{"compound": "B2 IrAl", "system": "+3% uniaxial strain along [110]", "method": "DFT (LDA)", "mean magnitude of the group velocity on the Fermi surface [10⁵ m/s]": 3.687, "energy relative to the unstrained structure [meV/atom]": 11.64, "applied uniaxial stress (σ > 0 for tension) [GPa]": 9.132}
{"compound": "CoAg₂Cu", "space_group": "P4/mmm, No. 123", "method": "DFT (r2SCAN)", "remark": "doubtful", "mean magnitude of the group velocity on the Fermi surface [10⁵ m/s]": 5.191, "spin polarization around the Fermi energy [%]": -37.54}
{"compound": "hafnium mononitride (HfN)", "space_group": "P6₃/mmc, No. 194", "system": "started as P63/mmc", "method": "DFT (LDA)", "remark": "doubtful", "mean magnitude of the group velocity on the Fermi surface [10⁵ m/s]": 4.984}
{"compound": "Eu2PBr", "space_group": "R-3m", "system": "+2% uniaxial strain along [11-20]", "method": "DFT (r2SCAN)", "mean magnitude of the group velocity on the Fermi surface [10⁵ m/s]": 0.483, "spin polarization around the Fermi energy [%]": 96.92, "highest spin moment of any atom [μ_B]": 6.522}